crystal, space group, functional, result
Ga2Al2P3Sb, R3m, PET-MAD-S 1.6 (machine-learned potential), volume of the unit cell (hexagonal axes) 537.9 Å³; number of formula units Z 3
AgBa2Br5, C2/c, r²SCAN, volume of the unit cell 1059 Å³; number of formula units Z 4
Cs2HfCl4F2, C2/m, r2SCAN+rVV10, volume of the unit cell 516.4 Å³; number of atoms in the cell 18
Pd2Ni5, C2/m, PBEsol, volume of the unit cell 163.5 Å³; number of atoms in the cell 14
VWTi2C4, C2/m, MACE-MPA-0 (machine-learned potential), volume of the unit cell (16 atoms) 157.3 Å³
Mo5RuGe2, P-4m2, HSE06, volume of the unit cell (8 atoms) 117.1 Å³; volume per atom 14.64 Å³
HfSn2S6, R-3, HSE06+D3, volume of the unit cell (hexagonal axes) 633.6 Å³; number of atoms in the cell 27; volume per atom 23.47 Å³
MgAg2SnS4, P-42m, PBEsol, volume of the unit cell (8 atoms) 185.7 Å³; volume per atom 23.21 Å³
benitoite (BaTiSi3O9), -, r2SCAN0, volume of the unit cell 369.6 Å³; number of formula units Z 2
osmium diselenide (OsSe2), Pa-3, PBE+D3, volume of the unit cell (12 atoms) 211.2 Å³
Sr8SnPbO12, R-3, PBEsol, volume of the unit cell (hexagonal axes) 1024 Å³; number of formula units Z 3; volume per atom 15.52 Å³
KTiO3, C2/m, HSEsol+SOC, volume of the unit cell 238.5 Å³; number of atoms in the cell 20; volume per atom 11.92 Å³
LaVAs2Cl2, Pm, PBE+D3(BJ), volume of the unit cell 145.3 Å³; number of atoms in the cell 6
KScCl3, P63/mmc, HSEsol, volume of the unit cell (Z = 2) 259.3 Å³
ordered AuMg0.5Zn0.5, P4/mmm, PBEsol, volume of the unit cell (4 atoms) 64.69 Å³; volume per atom 16.17 Å³
BiSbI6, P312, MACE-MPA-0+D3(BJ) (machine-learned potential), volume of the unit cell 333.0 Å³; number of atoms in the cell 8
Ag2Fe4S7, P21, r²SCAN, volume of the unit cell 552.8 Å³; number of atoms in the cell 26
TaCu2, I4/mmm, MS2, volume of the unit cell 80.04 Å³; number of atoms in the cell 6
LaRuRhSiP, C2, PBEsol, volume of the unit cell 168.3 Å³; number of formula units Z 2; volume per atom 16.83 Å³
ZnHgS2, P-4m2, PBEsol, volume of the unit cell 88.60 Å³; number of formula units Z 1
TiCo3B2, P6/mmm, r²SCAN, volume of the unit cell 57.50 Å³; number of formula units Z 1; volume per atom 9.583 Å³
Ni3GaC, R-3m, PBEsol, volume of the unit cell (hexagonal axes) 156.1 Å³; number of atoms in the cell 15
Ni2CuC2, P-3m1, r2SCAN+rVV10, volume of the unit cell (Z = 2) 104.0 Å³
LiAuRe2O8, I-4, PBEsol, volume of the unit cell 315.7 Å³; number of atoms in the cell 24; volume per atom 13.15 Å³
CaCuAs2O7, P21/c, r²SCAN, volume of the unit cell 568.0 Å³; number of formula units Z 4
Ca2NiCuSn4, Amm2, r²SCAN, volume of the unit cell (Z = 2) 374.2 Å³; volume per atom 23.39 Å³
Ta4V2Ga3C3, C2/c, r²SCAN, volume of the unit cell 642.7 Å³; number of atoms in the cell 48
BaMgCd4Sb4, P2/m, PET-OMat-S (machine-learned potential), volume of the unit cell (10 atoms) 305.7 Å³; volume per atom 30.57 Å³
Sc2Ni3MnGe4, P-4m2, PBEsol, volume of the unit cell 147.1 Å³; number of formula units Z 1
Co8TeO10, I-4m2, r2SCAN+U+rVV10, volume of the unit cell 950.8 Å³; number of formula units Z 4
SrCdSn2O6, R3, PBEsol, volume of the unit cell (hexagonal axes) 386.1 Å³; number of atoms in the cell 30; volume per atom 12.87 Å³
Sr2ZnF6, I4/mmm, SevenNet-l3i5 (machine-learned potential), volume of the unit cell 260.1 Å³; number of atoms in the cell 18